{"compound": "Hf2ZrSiO8", "space_group": "R3m", "method": "SevenNet-0 (machine-learned potential)", "unit cell volume (hexagonal axes) [Å³]": 371.0, "number of formula units Z": 3}
{"compound": "cubic perovskite strontium titanium trioxide", "method": "SevenNet-0 (machine-learned potential)", "unit cell volume (5 atoms) [Å³]": 61.35}
{"compound": "Nb6 Zr1", "space_group": "R3̄", "method": "r2SCAN", "unit cell volume (hexagonal axes) [Å³]": 391.2, "number of atoms in the cell": 21}
{"compound": "molybdenum mononitride", "space_group": "P6₃/mmc", "method": "r2SCAN", "unit cell volume [Å³]": 79.89, "number of formula units Z": 4}
{"compound": "Br1 F1 Tl2", "space_group": "R3̄m", "method": "r2SCAN", "unit cell volume (hexagonal axes) [Å³]": 336.0, "number of formula units Z": 3, "volume per atom [Å³]": 28.00}
{"compound": "Al1 C2 Nb1", "space_group": "P3m1", "method": "PBE", "unit cell volume [Å³]": 50.06, "number of atoms in the cell": 4, "volume per atom [Å³]": 12.52}
{"compound": "Ga2S3", "space_group": "C2", "method": "r2SCAN+rVV10", "unit cell volume [Å³]": 432.2, "number of formula units Z": 4}
{"compound": "HInO2", "space_group": "Pmn21", "method": "WC", "unit cell volume (Z = 2) [Å³]": 80.33}
{"compound": "Na6GeWO8", "space_group": "P2", "method": "PET-OMat-S (machine-learned potential)", "unit cell volume [Å³]": 197.9, "number of atoms in the cell": 16}
{"compound": "C16 Hf16 Sb8 Ta4 Tl1", "space_group": "C2/m", "method": "r2SCAN+rVV10", "unit cell volume [Å³]": 1534, "number of atoms in the cell": 90}
{"compound": "C2 Si1 Ta1", "space_group": "P6₃mc", "method": "r2SCAN", "unit cell volume [Å³]": 98.49, "number of formula units Z": 2}
{"compound": "Ce3 Er1 Eu1 N5", "space_group": "C2/m", "method": "r2SCAN", "unit cell volume (40 atoms) [Å³]": 635.6}
{"compound": "In2Al4As4BiP", "space_group": "P3m1", "method": "GFN1-xTB (tight binding)", "unit cell volume [Å³]": 298.1, "number of formula units Z": 1}
{"compound": "Cd1 Mg2 Te4 Zn1", "space_group": "Pmm2", "method": "MS1", "unit cell volume [Å³]": 262.9, "number of formula units Z": 1}
{"compound": "Bi2 Pb5 Te8", "space_group": "P3̄m1", "method": "r2SCANh", "unit cell volume [Å³]": 528.0, "number of atoms in the cell": 15, "volume per atom [Å³]": 35.20}
{"compound": "Fe4 Mn3 P1", "space_group": "Im3̄m", "method": "r2SCAN", "unit cell volume (16 atoms) [Å³]": 182.6}
{"compound": "Au2 Ba1 Sn2", "space_group": "P4/nmm", "method": "r2SCAN", "unit cell volume [Å³]": 263.5, "number of formula units Z": 2}
{"compound": "stannic sulfide", "space_group": "Fd3̄m", "method": "LDA", "unit cell volume (Z = 16) [Å³]": 1071}
{"compound": "Pt2 S3 Te3 Zr1", "space_group": "P3m1", "method": "rev-vdW-DF2", "unit cell volume [Å³]": 208.9, "number of atoms in the cell": 9}
{"compound": "Ge1 Mn1 N3 Zr1", "space_group": "P6₃mc", "method": "r2SCAN", "unit cell volume [Å³]": 145.2, "number of formula units Z": 2}
{"compound": "Cs1 F6 K1 Pb1", "space_group": "P3m1", "method": "PBEsol", "unit cell volume [Å³]": 164.5, "number of formula units Z": 1}
{"compound": "Al1 B1 N2", "space_group": "R3m", "method": "PBEsol", "unit cell volume (hexagonal axes, Z = 3) [Å³]": 98.36, "volume per atom [Å³]": 8.196}
{"compound": "nickeline (NiAs)", "space_group": "P63/mmc", "method": "PBE", "unit cell volume (4 atoms) [Å³]": 58.17}
{"compound": "cubic antiperovskite Ba3NSb", "space_group": "Pm-3m", "method": "PET-OMat-S (machine-learned potential)", "unit cell volume (5 atoms) [Å³]": 172.1}